r²SCAN+D4 predicts that PoS2 [R-3m] has a unit cell volume (hexagonal axes) of 241.2 Å³ and a number of formula units Z of 3.
mBEEF predicts that Na2UO3 (sodium uranium oxide) [C2/m] (remark: doubtful: the cell isn't fully relaxed) has a cell volume (Z = 4) of 336.9 Å³.
HSEsol predicts that In2SnCl6 [Fm-3m] has a volume of the unit cell (Z = 4) of 963.7 Å³.
r²SCAN gives MgMo5Te8 (magnesium molybdenum telluride) [F-43m] a volume of the unit cell (56 atoms) of 1500 Å³.